DFT results

Compound	Symmetry	System	Method	Remark	Result
Ca3SbAs	Cmce	-	r2SCAN+rVV10	-	energy separation ΔE to the next valence band 0.06 eV
CdZnCo₂F₈	Cmmm	-	r2SCAN+U shifted to the HSE06 gap	-	direct absorption onset at α = 1 μm⁻¹ 5.85 eV; calculated onset–gap separation (E_onset − E_gap) 1.69 eV; direct absorption onset at α = 10 μm⁻¹ 6.88 eV; absorption coefficient at 589 nm from direct transitions 0.00 per μm; ideal solar cell efficiency for a 0.5 μm thick absorber with direct absorption only 0.0 %
sodium tantalum oxide	Pnma	at 3 GPa	PBEsol	-	average electron effective mass 1.39 m_0
Li₃Co(BO₃)₂	P-1	-	r2SCAN+U	-	E_above_hull 75 meV per atom; crystal density 2.81 g cm⁻³
LaTa2NbN6	Pnma	-	r2SCAN	-	calculated bandgap energy 1.60 eV
MgRh₂Ga	P4/mmm	-	r2SCAN	-	n(Rh 4d) per atom summed over filled states 8.6; rhodium 4d band centre (filled states only, Fermi level at zero) -2.25 eV; n(Ga 4s) per atom summed over filled states 1.1; gallium 4s band centre (filled states only, Fermi level at zero) -7.25 eV; n(Ga 4p) per atom summed over filled states 2.2; gallium 4p band centre (filled states only, Fermi level at zero) -3.82 eV
ZnVAsO₆	P-31c	-	r2SCAN	-	EFG Vzz (Zn) -0.134 ×10²¹ V/m²; asymmetry parameter of the electric field gradient at Zn 0.00; unsigned quadrupole coupling constant (QCC) of Zn 0.395 MHz; max. NQR freq. (Zn) 0.118 MHz; EFG Vzz (V) 2.56 ×10²¹ V/m²; asymmetry parameter of the electric field gradient at V 0.00
Mg2AgBi	P4/mmm	-	r2SCAN	-	interband ε2 at 0.5 eV 95; interband ε2 at 0.75 eV 86; interband ε2 at 1 eV 36; interband ε2 at 1.25 eV 19; interband ε2 at 1.5 eV 20; interband ε2 at 2 eV 16
ScBiSbInO6	R3	-	PBEsol	-	average electron effective mass 0.75 m_0
Ti₂IBrCl₂	Pmn2₁	-	r2SCAN+U+rVV10 shifted to the HSE06 gap	-	calculated onset–gap separation (E_onset − E_gap) 0.12 eV; direct absorption onset at α = 10 μm⁻¹ 4.95 eV; absorption coefficient at 589 nm from direct transitions 0.00 per μm; ideal solar cell efficiency for a 0.5 μm thick absorber with direct absorption only 7.2 %
marcasite-type manganese diantimonide	-	-	r2SCAN	-	elastic stiffness constant C11 106 GPa; elastic stiffness constant C12 33.3 GPa; elastic stiffness constant C13 49.7 GPa; elastic stiffness constant C22 122 GPa; elastic stiffness constant C23 33.3 GPa; elastic stiffness constant C33 56.0 GPa
LaMg₄Tl₂	Pnnm	without spin polarization	r2SCAN	-	enthalpy of formation -0.26 eV atom⁻¹
D03 LaMg₃	-	-	r2SCAN	-	interband ε2 at 3 eV 6.9; interband ε2 at 5 eV 6.7
Sr₂SbO₂Se₂	C2/m	-	r2SCAN	-	luminous transmittance T_lum for a 10 nm thin film 62 %; width of the energy range where the principal components of Re ε differ in sign 0.78 eV; average interband contribution to Im(ε) in the 800–2500 nm range 0.00
K4UTa3O12	Im-3m	-	r2SCAN+U shifted to the HSE06 gap	-	direct absorption onset at α = 10 μm⁻¹ 5.09 eV; absorption coefficient at 589 nm from direct transitions 0.00 per μm; ideal solar cell efficiency for a 0.5 μm thick absorber with direct absorption only 0.2 %
Mg6PtGa2	P-62m	-	r2SCAN	metallic, and in good metals electrons carry most of the heat	B/G ratio 1.73; longitudinal sound velocity 4.65 km/s; shear wave velocity 2.65 km/s; vm 2.95 km/s; θD 329 K; κ_min 0.78 W/m·K
PdTl₂(1 0 1) surface	I4/mcm	8.7 Å thick film	PBEsol	-	electronic DOS in a window of about ±0.2 eV centered on the Fermi energy 0.533 states/eV per atom
BaLaPSe	R3m	-	r2SCAN	-	average electron effective mass 0.38 m_0
MgHgS2	Cm	-	TASK	doubtful	average electron effective mass 0.37 m_0
CuZn2AlS4	I-42m	electrons	r2SCAN + SOC	-	thermoelectric power at 300 K and a carrier density of 1e+18 cm⁻³ -301 uV/K; thermoelectric power at 300 K and a carrier density of 1e+19 cm⁻³ -126 uV/K; thermoelectric power at 300 K and a carrier density of 1e+20 cm⁻³ -34 uV/K
cubic TaC(100)/orthorhombic SnS(100)	-	-	r2SCAN+rVV10 with HSE06 band edges	this method failed a lab check: a barrier's change between two metals on one substrate	hole Schottky barrier 1.17 eV
film of γ-AgI(100) on chalcopyrite CuInTe₂(001), lattice match 3	-	-	r2SCAN+rVV10	not checked against measurements	valence band offset of AgI with respect to CuInTe₂ -0.60 eV; conduction band offset of AgI with respect to CuInTe₂ 0.66 eV
Y₃Pd₄Ga₂	C2/m	-	r2SCAN	-	average Bader volume of Y 15.6 Å³; average Bader volume of Pd 24.3 Å³; average Bader volume of Ga 17.8 Å³
Tl2NbSCl5	I4mm	-	r2SCAN+rVV10 shifted to the HSE06 gap	-	static refractive index n(0) 2.24; ε_inf 5.02; 589 nm refractive index 2.37; static electronic birefringence 0.126; 589 nm birefringence 0.178; direct absorption onset at α = 1 μm⁻¹ 3.26 eV
crystalline Ir on amorphous HfSiO4 with 4.5 O/nm² between them	-	-	r2SCAN	a learned potential made the glass; this method failed its lab check	effective work function (EWF) 5.946 eV
SrCa₂Pd₇B₂	R-3m	-	r2SCAN	-	calculated bandgap energy 0.00 eV
Bi(SO₄)F	C2/m	-	r2SCAN	-	bulk modulus B0 68 GPa
Cu₂ZnSiSe₂S₂	C2	-	derived from AMSET without the carriers' screening of phonons (r2SCAN's bands fitted to HSE06's, with spin-orbit coupling), and from the phonons' Boltzmann equation (r2SCAN)	-	maximum p-type thermoelectric figure of merit at 600 K (κL scaled from 300 K) 0.32
cubic NaCl(100)/orthorhombic Bi₂TeO₆(010) interface	-	-	r2SCAN+rVV10	-	ideal work of separation 0.687 J m-2; minimum distance across the interface d_min 2.30 Å; interface dipole -1.40 eV
Sr₈PtN₄	R-3m	-	r2SCAN+rVV10	-	perceptual lightness L* 58; CIELAB a* (+ red, − green) 4; b* value -4; CIELAB chroma C* 5
Am₂TiVO₆	C2/m	-	r2SCAN+U	-	magnitude of the spin contribution to the americium magnetic moment in the presence of SOC 5.57 Bohr magnetons; magnitude of the spin contribution to the vanadium magnetic moment in the presence of SOC 1.59 Bohr magnetons
Pd₂AuTe₆	P-31m	(0001) biaxial strain, ε = -1.2%	HSE06	doubtful	electronic DOS in a window of about ±0.2 eV centered on the Fermi energy 0.446 states/eV per atom